First-principles data

| Compound | Space group | Theory | Result |
|---|---|---|---|
| trigonal CdCa₂S₃ | P3̄m1 | r²SCAN+rVV10 | unit cell volume 131.1 Å³; number of formula units Z 1 |
| tetragonal SnCuO₂ | P4mm | PBE+D3(BJ) | unit cell volume 60.36 Å³; number of atoms in the cell 4 |
| orthorhombic Ti₂N₂O | Cmc2₁ | MACE-MPA-0 (machine-learned potential) | unit cell volume 337.1 Å³; number of formula units Z 4; volume per atom 16.86 Å³ |
| monoclinic RuSr₂O₅ | C2/m | r2SCAN | unit cell volume (Z = 4) 421.1 Å³ |
| Ag2TiWO6 | R3 | MS2 | unit cell volume (hexagonal axes, 30 atoms) 347.2 Å³; volume per atom 11.57 Å³ |
| pyrochlore Lu2V2O7 | Fd-3m | HSE06 | unit cell volume 968.0 Å³; number of formula units Z 8 |
| Mg2TiO4 | Imma | r²SCAN+D3(BJ) | unit cell volume (Z = 8) 591.6 Å³; volume per atom 10.56 Å³ |
| tetragonal TiZrBa₂O₆ | P4mm | SevenNet-0 (machine-learned potential) | unit cell volume (10 atoms) 143.3 Å³ |
| cubic BiAlBa₂O₆ | Fm3̄m | SevenNet-0 (machine-learned potential) | unit cell volume 563.5 Å³; number of atoms in the cell 40 |
| cubic Rh₃RuSr₈ | Pm3̄m | r2SCAN | unit cell volume (12 atoms) 385.1 Å³ |
| monoclinic VInF₄ | C2/c | r²SCAN+U | unit cell volume (Z = 4) 354.5 Å³ |
| CaNiGe | P4/nmm | PBEsol | unit cell volume (Z = 2) 112.0 Å³; volume per atom 18.67 Å³ |
| KY(CO3)2 | C2/c | r2SCAN | unit cell volume (Z = 4) 520.0 Å³; volume per atom 13.00 Å³ |
| orthorhombic Pt₃Hf₂ | Cmcm | r2SCAN | unit cell volume 352.0 Å³; number of formula units Z 4 |
| orthorhombic Ga₂CoMg | Pnma | r2SCAN | unit cell volume (Z = 4) 241.0 Å³ |
| Li3Ta3TeO12 | P1 | r2SCAN | unit cell volume (19 atoms) 207.3 Å³ |
| orthorhombic W₂Zr₅Ba₈O₂₄ | Cmmm | r2SCAN | unit cell volume 1170 Å³; number of formula units Z 2 |
| monoclinic Al₄Ga₅As₅Te₆ | C2 | r2SCAN | unit cell volume (40 atoms) 1084 Å³ |
| cubic Al₄As₃P | P4̄3m | PBEsol | unit cell volume 181.5 Å³; number of formula units Z 1; volume per atom 22.68 Å³ |
| monoclinic V₂Ni₂Au₂O₁₁ | C2/m | PBE+U | unit cell volume (Z = 2) 426.4 Å³ |
| tetragonal magnesium orthosilicate (Mg₂SiO₄) | P4̄2₁m | r2SCAN | unit cell volume 363.2 Å³; number of atoms in the cell 28 |
| MgTiO3 | I4/mcm | MACE-MPA-0 (machine-learned potential) | unit cell volume 214.2 Å³; number of atoms in the cell 20 |
| Hg2MnZnS2Se2 | P1 | PBEsol | unit cell volume (8 atoms) 190.6 Å³ |
| monoclinic Ni₃Ba₂F₁₀ | C2/m | PBE+U | unit cell volume 827.4 Å³; number of atoms in the cell 60 |
| tetragonal W₂LaSi₂C | P4/mmm | rev-vdW-DF2 | unit cell volume 98.47 Å³; number of atoms in the cell 6 |
| gamma′-Co₃Nb | - | HSE06 | unit cell volume (Z = 1) 46.02 Å³ |
| trigonal ThLi₂Cl₆ | P3̄1m | r2SCAN | unit cell volume 218.7 Å³; number of formula units Z 1 |
| orthorhombic ZrSrBa₅O₈ | Immm | r2SCAN | unit cell volume (30 atoms) 608.6 Å³ |
| orthorhombic Ga₂In₂SeTe₃ | Pmm2 | MACE-MPA-0 (machine-learned potential) | unit cell volume 219.5 Å³; number of formula units Z 1 |
| triclinic Sn₃SiC₂ | P1 | MACE-MPA-0 (machine-learned potential) | unit cell volume 120.3 Å³; number of formula units Z 1 |
| trigonal TiSn₄S₄Se₆ | P3m1 | r²SCAN+D3(BJ) | unit cell volume (Z = 1) 362.5 Å³ |
| trigonal disodium oxide (Na₂O) | P3̄m1 | HSE06 | unit cell volume 59.63 Å³; number of formula units Z 1; volume per atom 19.88 Å³ |